With PET-OMAD-S+D3(BJ) (machine-learned potential), we obtain for Al2ScGaN4 (space group R3m, rhombohedral) a unit-cell volume (hexagonal axes) of 218.2 Å³ and a number of atoms in the cell of 24.
Calculations on MoHfFeAl (space group P4mm, tetragonal) with r²SCAN yield a unit-cell volume of 63.70 Å³ and a number of atoms in the cell of 4.
Calculations on FeZn2InN (space group P4/mmm, tetragonal) with HSE (remark: not the ground state; doubtful) yield a unit-cell volume (5 atoms) of 77.28 Å³.
Calculations on V2W2Mo3 (space group C2/m) with SCAN+rVV10 yield a unit-cell volume (14 atoms) of 207.6 Å³.
With r²SCAN+rVV10, we obtain for Ga7P2As3Sb2 (space group Cm, monoclinic) a unit-cell volume (28 atoms) of 654.8 Å³.
With r²SCAN+rVV10, we obtain for post-perovskite CaPtO3 a unit-cell volume of 226.0 Å³, a number of atoms in the cell of 20 and a volume per atom of 11.30 Å³.
Calculations on Rh16(BSO2)(BO3)15 (space group P1, triclinic) with B3LYP yield a unit-cell volume of 748.8 Å³ and a number of atoms in the cell of 80.
Calculations on Ac2SeSBr2 (space group P-4m2, tetragonal) with GGA-PBEsol yield a unit-cell volume of 191.1 Å³, a number of formula units Z of 1 and a volume per atom of 31.85 Å³.
Calculations on Y2SbSe (space group R-3m, rhombohedral) with r²SCAN+rVV10 yield a unit-cell volume (hexagonal axes) of 318.7 Å³, a number of atoms in the cell of 12 and a volume per atom of 26.56 Å³.
With r²SCAN-L, we obtain for MgCuAl (space group Imma, orthorhombic) a unit-cell volume of 185.5 Å³ and a number of atoms in the cell of 12.
With r²SCAN+rVV10, we obtain for NaAgHgO2 (space group Cmcm, orthorhombic) a unit-cell volume (Z = 4) of 302.4 Å³.
Calculations on Ag (space group Fm-3m) with GGA-PBE yield a unit-cell volume (4 atoms) of 71.18 Å³ and a volume per atom of 17.80 Å³.
With GGA-PBEsol, we obtain for perovskite TiFeO3 (space group Pnma) a unit-cell volume (20 atoms) of 196.2 Å³.
Calculations on Hg3TiMoO2F8 (space group P1) with r²SCAN yield a unit-cell volume (Z = 1) of 269.1 Å³ and a volume per atom of 17.94 Å³.
With PET-OMat-S (machine-learned potential), we obtain for SnGeAs2 (space group I-42d, tetragonal) (remark: doubtful: it relaxed to a cell whose proportions differ from the given one's by over 8%) a unit-cell volume of 423.7 Å³ and a number of formula units Z of 4.
Calculations on InAlO3 (space group I4/mcm) with GGA-PBEsol yield a unit-cell volume (Z = 4) of 198.4 Å³ and a volume per atom of 9.919 Å³.